| Compound | Symmetry | Functional | Remark | Formation enthalpy [eV/atom] |
|---|---|---|---|---|
| SrZnO2 | R-3m | RPA@r2SCAN | - | -2.19 |
| La11Cr4ThN20 | P4 | DFT (r2SCAN) | - | -1.42 |
| Nb2PdS5 | C2/m | DFT (r2SCAN) | - | -1.03 |
| LaAu2Ga3 | C2/m | DFT (r2SCAN) | - | -0.59 |
| Li2CdGeTe4 | I-42m | hybrid DFT (HSE06) | - | -0.62 |
| Rb2Pd3US6 | Fmmm | DFT (r2SCAN) | - | -1.14 |
| WRuIrCo | Pmmm | RPA@r2SCAN | - | -0.11 |
| BaIrAlO6 | P-31c | vdW-DF | doubtful: it includes the strain energy of another functional's geometry | -1.97 |
| Ca2Pd3ZnSi4 | P-4m2 | DFT (r2SCAN) | - | -0.66 |
| La4Ru3 | C2/m | DFT (r2SCAN) | - | -0.24 |
| CaCuAs2 | Cmcm | DFT (r2SCAN) | - | -0.64 |
| FeAuF6 | R-3 | DFT (r2SCAN) | - | -1.81 |